compound  symmetry  functional  average Ti Bader charge [e]  average Ta Bader charge [e]  average Fe Bader charge [e]
Fe5Ta4Ti  P4/mmm  r2SCAN meta-GGA  1.27  0.83  -0.92